Calculations on NiFe (Pm-3m, #221) with LDA yield a volume of the conventional unit cell of 21.21 Å³ and a number of atoms in the cell of 2.
Calculations on MgHg5Se4Te2 (P3m1) with LC-ωPBE yield a unit-cell volume (12 atoms) of 352.0 Å³.
With SevenNet-0 (machine-learned potential), we obtain for Sn3PbTe4 (Pm-3m) a cell volume (Z = 1) of 269.0 Å³.
With AM05, we obtain for La2CuZnN (P4/mmm, #123) a cell volume V of 100.5 Å³ and a number of atoms in the cell of 5.
With PET-OMat-S (machine-learned potential), we obtain for half-Heusler LiMgP (F-43m) a cell volume of 216.5 Å³ and a number of atoms in the cell of 12.
With PBEsol, we obtain for HfW5Ga2 (P-4m2, #115) a volume of the conventional unit cell of 125.4 Å³ and a number of formula units Z of 1.
Calculations on Cs4RhO4 (C2/m, #12) with r2SCAN yield a volume of the unit cell of 443.7 Å³ and a number of formula units Z of 2.
Calculations on WAs (Cmcm, #63) with PET-OMAD-S (machine-learned potential) yield a unit cell volume (24 atoms) of 376.1 Å³ and a volume per atom of 15.67 Å³.
With MACE-MPA-0 (machine-learned potential), we obtain for Zr6AlC (R-3) a volume of the conventional unit cell (hexagonal axes) of 476.8 Å³, a number of formula units Z of 3 and a volume per atom of 19.87 Å³.
Calculations on Ca5Ga4Pb (P4/mmm, #123) with PBEsol yield a unit cell volume of 246.5 Å³ and a number of formula units Z of 1.
With r2SCAN+rVV10, we obtain for CsCeGeTe3 (Cmcm, #63) a unit-cell volume (Z = 4) of 950.2 Å³.
With vdW-DF3-opt1, we obtain for Sn3S2Se2Te2 (P3m1, #156) a conventional cell volume (Z = 1) of 237.1 Å³.
Calculations on C12H10O2S2 (P2_1/c, #14) with r2SCAN+rVV10 yield a volume of the conventional unit cell of 533.5 Å³ and a number of atoms in the cell of 52.
Calculations on ScRh2Ga (Cmcm) with PBEsol yield a cell volume (16 atoms) of 243.5 Å³.
With r2SCAN, we obtain for La3YSb2 (P-4m2, #115) a unit cell volume of 196.1 Å³, a number of formula units Z of 1 and a volume per atom of 32.69 Å³.
Calculations on CaVSi2O7 (C2, #5) with r2SCAN+U yield a unit cell volume of 246.8 Å³, a number of atoms in the cell of 22 and a volume per atom of 11.22 Å³.
Calculations on NaPtGe3 (I4mm, #107) with PBEsol yield a volume of the conventional unit cell of 196.5 Å³ and a number of atoms in the cell of 10.
With SevenNet-0 (machine-learned potential), we obtain for Sn2Sb2Se2Te3 (Cm, #8) a unit cell volume of 595.2 Å³ and a number of formula units Z of 2.
With r2SCAN+U, we obtain for K2MnPdCl6 (P2_1/c, #14) a unit cell volume of 486.4 Å³ and a number of formula units Z of 2.
Calculations on Rb2PO3F (Pnma, #62) with r2SCAN yield a volume of the unit cell (Z = 4) of 507.6 Å³.
With r2SCAN, we obtain for PrCuSi (P63/mmc) a unit cell volume of 124.5 Å³, a number of atoms in the cell of 6 and a volume per atom of 20.75 Å³.
With LDA, we obtain for AgCuAl (Imma) a unit cell volume of 164.4 Å³ and a number of atoms in the cell of 12.
Calculations on CFN (P4/nmm) with LDA yield a unit cell volume (Z = 2) of 89.59 Å³.
Calculations on CaPdPtSi2 (I4mm) with r2SCAN yield a unit-cell volume of 180.0 Å³ and a number of atoms in the cell of 10.
With r2SCAN, we obtain for Nb2GaC MAX phase (P6_3/mmc, #194) a cell volume V of 115.6 Å³, a number of formula units Z of 2 and a volume per atom of 14.45 Å³.
With PBEsol, we obtain for Ba2ZrTiO6 (Fm-3m, #225) a conventional cell volume (40 atoms) of 540.5 Å³.
With r2SCAN+rVV10, we obtain for SrHF3 (Pnma) a unit cell volume (20 atoms) of 231.6 Å³.
With vdW-DF-cx, we obtain for SrIn2As2 (P63/mmc) a conventional cell volume of 280.5 Å³ and a number of formula units Z of 2.
With rVV10, we obtain for W3TiS6Te2 (Imm2) a volume of the unit cell of 500.3 Å³ and a number of formula units Z of 2.
Calculations on V3Mo3Ge2 (R32, #155) with r2SCAN yield a unit cell volume (hexagonal axes, Z = 3) of 337.8 Å³ and a volume per atom of 14.08 Å³.
Calculations on Y4Ge (P2_1/c, #14) with r2SCAN yield a cell volume V (80 atoms) of 2379 Å³.
With r2SCAN, we obtain for AsTe2 (C2/m, #12) a unit-cell volume (12 atoms) of 397.4 Å³ and a volume per atom of 33.12 Å³.